| Crystal | Space group | Theory | Result |
|---|---|---|---|
| Y2AuZn3 | Fmmm | DFT (r2SCAN) | d_NN(Zn–Zn) 2.53 Å; d_NN(Au–Zn) 2.63 Å; d_NN(Y–Zn) 3.10 Å; d_NN(Y–Au) 3.11 Å |
| Ba2ZnF6 | I4/mmm, No. 139 | DFT (r2SCAN) | d_NN(Zn–F) 1.94 Å; d_NN(Ba–F) 2.60 Å |
| Rh4AgZnGa2 | P4/mmm | DFT (r2SCAN) | d_NN(Rh–Ga) 2.58 Å; d_NN(Rh–Zn) 2.58 Å; d_NN(Rh–Ag) 2.67 Å |
| Pr2Ru2O7 | Fd-3m | DFT (r2SCAN) | d_NN(Ru–O) 2.02 Å; d_NN(Pr–O) 2.26 Å |
| La3AgSiS7 | P63, No. 173 | DFT (r2SCAN) | d_NN(Si–S) 2.10 Å; d_NN(Ag–S) 2.45 Å; d_NN(La–S) 2.92 Å |
| Hf2TiRh3 | Immm | DFT (r2SCAN) | d_NN(Ti–Rh) 2.58 Å; d_NN(Hf–Rh) 2.72 Å |
| Y3ZrS6 | R-3, No. 148 | DFT (r2SCAN) | d_NN(Zr–S) 2.58 Å; d_NN(Y–S) 2.69 Å |
| Y2Ni2IBr | P3m1, No. 156 | r2SCAN+rVV10 | d_NN(Ni–Ni) 2.30 Å; d_NN(Y–Ni) 2.86 Å; d_NN(Y–Br) 2.97 Å; d_NN(Y–I) 3.14 Å |
| LiBaTe2 | P4/nmm, No. 129 | r2SCAN+rVV10 | d_NN(Li–Te) 2.82 Å; d_NN(Te–Te) 3.32 Å; d_NN(Ba–Te) 3.47 Å |
| NbPd6Ga | P4/mmm | DFT (r2SCAN) | d_NN(Nb–Pd) 2.75 Å; d_NN(Pd–Pd) 2.75 Å; d_NN(Pd–Ga) 2.77 Å |
| RaNiIO6 | P312, No. 149 | DFT (r2SCAN) | d_NN(I–O) 1.89 Å; d_NN(Ni–O) 1.96 Å; d_NN(Ra–O) 2.75 Å |
| C17H14BrMnN2O4S | P-1, No. 2 | r2SCAN+rVV10 | d_NN(Mn–Br) 2.54 Å |